Formula & Symmetry & Functional & Cell volume V [Å³] & Number of formula units Z \\
\hline
FeCdIn5 & Ama2 & optPBE-vdW & 672.3 & 4 \\